[r2SCAN] Co2ZrAl in Fm-3m, (111) face, a half-occupied layer of Zr termination above Co: surface formation energy = 2.65 J/m2
[HSE06] RhCo2Ni in P4mm, (110) face, 7.2 Å film (remark: doubtful: it includes the strain energy of another functional's geometry): surface formation energy = 1.50 J/m2
[vdW-DF2] Hf2Zr3N5 in I4/mmm, (001) face, 11.3 Å film (remark: doubtful: it includes the strain energy of another functional's geometry): surface formation energy = 1.28 J/m2
[r2SCAN] Hf3TaGaSi in C2, (010) face: surface formation energy = 2.71 J/m2
[r2SCAN] CrB-type YSi in Cmcm, (010) surface, ending in Y over Si: surface formation energy = 1.09 J/m2
[r2SCAN] NbV2O7 in Pa-3, (110) face: surface formation energy = 0.76 J/m2
[r2SCAN] Hf6Ni16Si7 in Fm-3m, (111) face, no spin: surface formation energy = 2.52 J/m2
[r2SCAN] Ca5Ac2 in I4/mmm, (107) face: surface formation energy = 0.55 J/m2
[PET-MAD-S 1.6 (machine-learned potential)] Au6Ag2Ge in Cmmm, (110) face, 13.8 Å film: surface formation energy = 0.87 J/m2
[MEAM (force field)] FePt3 in I4/mmm, (100) face, 3.9 Å film: surface formation energy = 2.53 J/m2
[r2SCAN] BiZrO4 in P2/c, (001) face (remark: may be polar): surface formation energy = 0.74 J/m2
[r2SCAN+U] MnFeRuO6 in P312, (10-12) surface (remark: may be polar): surface formation energy = 1.05 J/m2
[r2SCAN+rVV10] Y4CoGa3W4O24 in P1, (310) surface, no spin: surface formation energy = 1.26 J/m2
[PBEsol] CaSn2S3 in I4/mmm, (110) face, 8.6 Å film: surface formation energy = 0.37 J/m2
[r2SCAN] Ta2FeOsAl2 in C2/m, (111) face: surface formation energy = 2.62 J/m2
[r2SCAN] Ca4In2N in I41/amd, (101) face: surface formation energy = 0.80 J/m2